{"formula": "tetragonal V₂Cr₃", "sg": "I4/mmm", "case": "+0.5% biaxial strain in the (110) plane", "xc": "MACE-MPA-0 (machine-learned potential)", "lowest optical phonon at the zone centre (negative if imaginary) [cm⁻¹]": 134.6}
{"formula": "Sr6SnO8", "sg": "Fm-3m", "xc": "r2SCAN", "lowest optical phonon at the zone centre (negative if imaginary) [cm⁻¹]": 73.56, "mean electronic relative permittivity": 3.345, "long-wavelength refractive index (mean over directions)": 1.829, "birefringence (extraordinary less ordinary index)": 0.000}
{"formula": "SiSn", "sg": "P63mc", "xc": "GFN1-xTB (tight binding)", "lowest optical phonon at the zone centre (negative if imaginary) [cm⁻¹]": 21.88}
{"formula": "monoclinic K₃RbAu₂Sb₂", "sg": "Pm", "xc": "MACE-MPA-0 (machine-learned potential)", "lowest optical phonon at the zone centre (negative if imaginary) [cm⁻¹]": 26.60}
{"formula": "monoclinic ordered Zr₀.₅Ti₀.₅O₂", "sg": "C2", "xc": "r2SCAN", "lowest optical phonon at the zone centre (negative if imaginary) [cm⁻¹]": 117.7, "mean lattice thermal conductivity at 300 K [W/(m K)]": 5.583, "mean lattice thermal conductivity at 300 K with a single isotope of each element [W/(m K)]": 5.604}
{"formula": "stannite Cu₂ZnSnSe₄", "case": "-1% biaxial strain in the (110) plane", "xc": "PBEsol", "lowest optical phonon at the zone centre (negative if imaginary) [cm⁻¹]": 54.13}
{"formula": "monoclinic ordered Mo₀.₂₅W₀.₇₅O₃", "sg": "Pm", "xc": "HSE06", "lowest optical phonon at the zone centre (negative if imaginary) [cm⁻¹]": -66.04}
{"formula": "tetragonal Ca₃Zn₂Ga", "sg": "P4/mmm", "case": "-0.5% biaxial strain in the (100) plane", "xc": "r2SCAN", "lowest optical phonon at the zone centre (negative if imaginary) [cm⁻¹]": 85.67}
{"formula": "Co2AlSi2", "sg": "P-3m1", "xc": "PET-OMat-S (machine-learned potential)", "lowest optical phonon at the zone centre (negative if imaginary) [cm⁻¹]": 199.2}
{"formula": "tetragonal Ba₂LuAgO₄", "sg": "P4/mmm", "case": "on the lattice of Ba2ScAgO4", "xc": "MACE-MPA-0+D3(BJ) (machine-learned potential)", "lowest optical phonon at the zone centre (negative if imaginary) [cm⁻¹]": 73.90}
{"formula": "tetragonal ZnPbP₂", "sg": "I4̄2d", "xc": "vdW-DF2", "lowest optical phonon at the zone centre (negative if imaginary) [cm⁻¹]": 57.85}
{"formula": "φ-AgIn₂", "sg": "I4/mcm", "case": "-2% biaxial strain in the (001) plane", "xc": "PET-MAD-S 1.6 (machine-learned potential)", "lowest optical phonon at the zone centre (negative if imaginary) [cm⁻¹]": 35.48}
{"formula": "monoclinic ordered InP₀.₅Sb₀.₅", "sg": "C2/m", "xc": "SOGGA11", "lowest optical phonon at the zone centre (negative if imaginary) [cm⁻¹]": 90.26}
{"formula": "orthorhombic ordered Hg₀.₂₅Cd₀.₇₅O", "sg": "Pmmm", "case": "-1.5% uniaxial strain along [010]", "xc": "r2SCAN", "lowest optical phonon at the zone centre (negative if imaginary) [cm⁻¹]": 72.03}
{"formula": "CsNbCl6", "sg": "R-3", "case": "at 2 GPa", "xc": "PBEsol", "lowest optical phonon at the zone centre (negative if imaginary) [cm⁻¹]": 61.45}
{"formula": "tetragonal Rb₂Cd₂F₄BrCl", "sg": "I4mm", "case": "at 2 GPa", "xc": "PBEsol", "lowest optical phonon at the zone centre (negative if imaginary) [cm⁻¹]": 55.60, "mean electronic relative permittivity": 2.909, "long-wavelength refractive index (mean over directions)": 1.706, "birefringence (extraordinary less ordinary index)": 0.121}